Computed values

Calculations on N6NpPu2Y3 (space group C2/m, no. 12) with r²SCAN yield an E_coh of 6.09 eV atom⁻¹, a DOS(EF) of 0.20 per eV per atom, a bare linear specific-heat coefficient γb of 5.6 mJ/(mol K²), a calculated density of 9.96 g/cc and a formation energy with SOC of -1.776 eV atom⁻¹.

Calculations on MnFe3Al4 (space group P4/mmm) with r²SCAN yield an E_coh of 4.21 eV atom⁻¹, a DOS(EF) of 0.40 per eV per atom, a bare linear specific-heat coefficient γb of 7.52 mJ/(mol K²) and a calculated density of 5.26 g/cc.

With r²SCAN+rVV10, we obtain for BaBi2SSc2 (space group P4/mmm, no. 123) an E_coh of 4.52 eV atom⁻¹, a DOS(EF) of 0.39 per eV per atom, a bare linear specific-heat coefficient γb of 5.46 mJ/(mol K²), a calculated density of 6.50 g/cc and a formation energy with SOC of -1.363 eV atom⁻¹.

Calculations on Mg2PtIn8 (space group P4/mmm) with r²SCAN yield an E_coh of 2.75 eV atom⁻¹, a DOS(EF) of 0.37 per eV per atom, a bare linear specific-heat coefficient γb of 9.5 mJ/(mol K²), a calculated density of 7.46 g/cc and a formation energy with SOC of -0.174 eV atom⁻¹.